Calculated properties

formula & space group & functional & remark & result \\
\hline
GaRu$_4$Hf$_3$ & Pmmm & r2SCAN meta-GGA & - & unit cell volume 128.0 Å³; number of atoms in the cell 8; volume per atom 16.00 Å³ \\
Ni$_3$Ta & Pm$\bar{3}$m & DFT (PBEsol) & - & unit cell volume (4 atoms) 48.06 Å³ \\
NbLu$_3$O$_7$ & Cmmm & WC & - & unit cell volume (22 atoms) 282.3 Å³ \\
Ca(OH)2 & P-3m1 & optB88-vdW & - & unit cell volume 53.65 Å³; number of formula units Z 1 \\
InNa$_2$SbS$_4$ & P2/m & r2SCAN meta-GGA & - & unit cell volume (Z = 1) 176.2 Å³; volume per atom 22.02 Å³ \\
ZrSCl & Pmmn & r2SCAN meta-GGA & - & unit cell volume 140.3 Å³; number of formula units Z 2 \\
Sc$_2$O$_2$Se & I4/mmm & DFT (PBEsol) & - & unit cell volume 144.1 Å³; number of formula units Z 2 \\
BaCdPBr & R3m & PET-MAD-S 1.6+D3(BJ) (machine-learned potential) & - & unit cell volume (hexagonal axes, 12 atoms) 358.6 Å³ \\
Al$_2$Sc$_2$InYN$_6$ & Cm & PET-OMat-S (machine-learned potential) & - & unit cell volume (Z = 2) 271.8 Å³ \\
RhRuCaAs$_2$ & I$\bar{4}$m2 & PET-OMAD-S (machine-learned potential) & doubtful: it relaxed to a cell whose proportions differ from the given one's by over 8% & unit cell volume 176.6 Å³; number of formula units Z 2 \\
B2 USb & - & MS0 & - & unit cell volume 48.91 Å³; number of formula units Z 1 \\
PdRuGeSi & P4mm & DFT (PBE) & - & unit cell volume 57.71 Å³; number of atoms in the cell 4 \\
Hf3ZrTiSe10 & Cm & rVV10 & - & unit cell volume 756.4 Å³; number of formula units Z 2 \\
GaGd$_4$SbS$_9$ & Aea2 & LAK & - & unit cell volume (Z = 8) 2822 Å³; volume per atom 23.52 Å³ \\
SCl$_7$I & Cm & r2SCAN+rVV10 & - & unit cell volume 560.9 Å³; number of atoms in the cell 18; volume per atom 31.16 Å³ \\
Bi$_2$TbLi$_3$ & P$\bar{3}$m1 & r2SCAN meta-GGA & - & unit cell volume 136.3 Å³; number of atoms in the cell 6 \\